Task: estimate the HSE06 result for Ba₃InHf₂O₉ [P3̄m1].
Answer: calculated single-spin-channel band gap 6.42 eV

Q: What does HSE06 give for SrAg₂AuBr₈ [P2/m]?
A: The calculated single-spin-channel band gap is 0.80 eV.

Task: estimate the HSE06 result for Na₂SrGdF₈ [I4̄m2].
Answer: calculated single-spin-channel band gap 9.48 eV

Task: estimate the HSE06 result for Cs₃KCd₂F₉ [P3̄m1].
Answer: calculated single-spin-channel band gap 6.88 eV

Task: estimate the HSE06 result for Mn₂AuSe₄ [Fd3̄m].
Answer: calculated single-spin-channel band gap 1.07 eV

Task: estimate the HSE06 result for Cr₇Se₈ [C2/m].
Answer: calculated single-spin-channel band gap 2.50 eV

Q: What does HSE06 give for Na3Pu3VS8 [R-3m]?
A: The calculated single-spin-channel band gap is 3.41 eV.

Q: What does HSE06 give for K₃Ca₄F₁₂ [Im3̄]?
A: The calculated single-spin-channel band gap is 9.07 eV.

Task: estimate the HSE06 result for U₂AsN₂ [P3̄m1].
Answer: calculated single-spin-channel band gap 1.41 eV

Task: estimate the HSE06 result for CuCo3S8 [R-3].
Answer: calculated single-spin-channel band gap 1.99 eV

Task: estimate the HSE06 result for Li₁₅Nb₁₆O₄₈ [R3].
Answer: calculated single-spin-channel band gap 5.05 eV

Q: What does HSE06 give for Na₂NiRh₃F₁₂ [R3̄m]?
A: The calculated single-spin-channel band gap is 3.58 eV.

Task: estimate the HSE06 result for Rb3KMn2Cl9 [P-3m1].
Answer: calculated single-spin-channel band gap 5.34 eV

Q: What does HSE06 give for Ag₄Cu₂F₉ [C2/c]?
A: The calculated single-spin-channel band gap is 3.33 eV.

Q: What does HSE06 give for Na₃Ba(NO₃)₄ [R32]?
A: The calculated single-spin-channel band gap is 5.11 eV.

Task: estimate the HSE06 result for TlNi₂IrO₆ [R3].
Answer: calculated single-spin-channel band gap 2.32 eV